{"compound": "hexagonal LiTcO4·3H2O", "space_group": "P6_3mc, hexagonal", "method": "r2SCAN+rVV10", "u_rms of H along c at 298 K [Å]": 0.220, "rms thermal displacement of H atoms normal to the c axis at 298 K [Å]": 0.176}
{"compound": "tetragonal Ba(O2)5", "space_group": "P4/mmm, tetragonal", "method": "r2SCAN+rVV10", "formation energy per atom [eV per atom]": -0.45}
{"compound": "Ba2InGa3", "space_group": "Cm", "method": "DFT (r2SCAN)", "real part of the dielectric constant at a wavelength of 633 nm": 5.6, "ε″(633 nm)": 31}
{"compound": "rhombohedral Y2C(10-14)/rhombohedral ScBO3(10-14)", "method": "r2SCAN+rVV10 with HSE06 band edges", "remark": "this method failed a lab check: a barrier's change between two metals on one substrate", "n-type Schottky barrier [eV]": 1.11, "p-type Schottky barrier [eV]": 5.21}
{"compound": "tetragonal Y5Ga2B8", "space_group": "P4/mbm, tetragonal", "method": "DFT (r2SCAN)", "volume-normalised absorption cross-section of a small spherical particle in water over 400–700 nm [μm²/μm³]": 19, "volume-normalised absorption cross-section of a small spherical particle in water over 700–1350 nm [μm²/μm³]": 6.9}
{"compound": "tetragonal ScInAl2N4", "space_group": "P-4m2, tetragonal", "system": "+2.4% biaxial strain parallel to (100)", "method": "DFT (r2SCAN)", "lowest optical-branch frequency at the BZ center (negative for an imaginary mode) [cm^-1]": 117.9, "lattice thermal conductivity at 300 K, averaged over x, y and z [W/m·K]": 57.91, "300 K lattice thermal conductivity (LTC) transverse to the c axis [W/m·K]": 74.31, "κ_L along the c axis at 300 K [W/m·K]": 25.11, "average lattice thermal conductivity of the isotopically pure crystal at 300 K [W/m·K]": 58.10}
{"compound": "monoclinic cesium tetraperoxotungstate (Cs2W(O2)4)", "space_group": "P2_1/c, monoclinic", "method": "DFT (r2SCAN)", "average net Bader charge per Cs atom [e]": 0.93, "average net Bader charge per W atom [e]": 3.04, "average net Bader charge per O atom [e]": -0.61}
{"compound": "orthorhombic Rb2LiTaTe4", "space_group": "Fddd, orthorhombic", "method": "r2SCAN+rVV10", "first-neighbor distance r(Ta–Te) [Å]": 2.61, "first-neighbor distance r(Li–Te) [Å]": 2.72, "first-neighbor distance r(Rb–Te) [Å]": 3.77}
{"compound": "triclinic MnIn2F6", "space_group": "P-1, triclinic", "system": "at 300 kelvin", "method": "r2SCAN+U", "median mean free path of heat-carrying phonons [nm]": 7.6, "median v_g (heat carriers) [km s⁻¹]": 2.2, "median lifetime of the phonons responsible for heat conduction [ps]": 3.2}
{"compound": "orthorhombic BaAuSn2As", "space_group": "Cmcm, orthorhombic", "method": "hybrid DFT (HSE06)", "calculated band gap [eV]": 0.00}
{"compound": "tetragonal Mg3Au2In", "space_group": "P4/mmm, tetragonal", "method": "DFT (PBEsol)", "near-Fermi-level density of states (DOS, window half-width ≈ 0.2 eV) [states/eV per atom]": 0.334, "polarization-averaged intraband plasma energy [eV]": 8.202, "intraband plasma energy for polarisation parallel to the basal plane [eV]": 8.461, "ω_p ∥ c [eV]": 7.657, "bulk resistivity × MFP, directional mean [10⁻¹⁶ Ω m²]": 9.336, "basal-plane ρλ [10⁻¹⁶ Ω m²]": 8.886}
{"compound": "orthorhombic Zr3Cu3Zn8", "space_group": "Immm, orthorhombic", "method": "DFT (r2SCAN)", "ρ × λ (worst axis) [×10⁻¹⁶ Ω m²]": 22.6}
{"compound": "monoclinic InTaO4(010)/monoclinic Te2O5(001) heterojunction", "method": "r2SCAN+rVV10 with HSE06 band edges", "valence band offset (InTaO4 relative to Te2O5) [eV]": 0.0778, "conduction band offset (InTaO4 relative to Te2O5) [eV]": 2.10}
{"compound": "trigonal TiW3Fe8", "space_group": "P3m1, trigonal", "method": "DFT (r2SCAN)", "ρ × λ (worst axis) [×10⁻¹⁶ Ω m²]": 24.7, "current spin polarization [%]": -35}
{"compound": "orthorhombic Ti2VGa", "space_group": "Ama2, orthorhombic", "method": "DFT (r2SCAN)", "magnetization M [μB per atom]": 0.00}
{"compound": "rhombohedral Mg3B2O2", "space_group": "R-3m, rhombohedral", "method": "rev-vdW-DF2", "density [g/cm3]": 3.13, "signed distance to the hull of all other phases (positive above) [meV atom⁻¹]": 58, "density of states at the Fermi level [per eV per atom]": 0.11}
{"compound": "rhombohedral Y8P3Se4S", "space_group": "R-3m, rhombohedral", "system": "point defect Se_i×, supercell of 32 atoms", "method": "DFT (PBEsol)", "near-Fermi-level density of states (DOS, window half-width ≈ 0.4 eV) [states/eV per atom]": 0.312}
{"compound": "orthorhombic HfPdCu2", "space_group": "Pmmn, orthorhombic", "method": "DFT (r2SCAN)", "G [GPa]": 49.0, "Young modulus [GPa]": 134, "Poisson coefficient": 0.36, "density [g/cm3]": 11.7, "bulk modulus (K) [GPa]": 162, "Ranganathan–Ostoja-Starzewski anisotropy index": 0.88}
{"compound": "monoclinic VNi6Pt2", "space_group": "C2/m, monoclinic", "method": "DFT (r2SCAN)", "electric field gradient V_zz at V [×10²¹ V/m²]": 2.22, "EFG asymmetry (V)": 0.11, "magnitude of the V quadrupole coupling constant [MHz]": 2.79, "highest pure quadrupole resonance frequency of vanadium [MHz]": 0.598}
{"compound": "tetragonal ScRhPtSn(1 0 0) slab", "space_group": "I-4m2, tetragonal", "system": "film thickness 4.2 Å", "method": "DFT (PBEsol)", "surface energy σ [J m⁻²]": 1.47}
{"compound": "tetragonal Sr4IrAu", "space_group": "P4/mmm, tetragonal", "method": "DFT (r2SCAN)", "real part of the dielectric constant at a wavelength of 633 nm": -8.6, "ε″(633 nm)": 14}
{"compound": "tetragonal LaCo9Si4", "space_group": "I4/mcm, tetragonal", "method": "DFT (r2SCAN)", "average net Bader charge per La atom [e]": 1.58, "average net Bader charge per Co atom [e]": -0.22, "average net Bader charge per Si atom [e]": 0.10}
{"compound": "monoclinic Pt3GeSi2", "space_group": "P2_1/m, monoclinic", "method": "DFT (r2SCAN)", "plasma energy [eV]": 4.25, "rms band velocity at the Fermi level [×10⁵ m/s]": 6.33, "figure of merit ρ_0λ [×10⁻¹⁶ Ω m²]": 18.5, "minimum plasma frequency [eV]": 3.24, "maximum plasma frequency [eV]": 5.10, "ρλ product along the best axis [×10⁻¹⁶ Ω m²]": 12.8}
{"compound": "triclinic Hf2ON2", "space_group": "P1, triclinic", "method": "r2SCAN shifted to the HSE06 gap", "long-wavelength index of refraction": 2.47, "electronic contribution to the dielectric constant": 6.11, "refractive index at 589 nm": 2.57, "Δn (long-wavelength limit)": 0.032, "birefringence Δn at 589 nm": 0.037, "V-number": 21}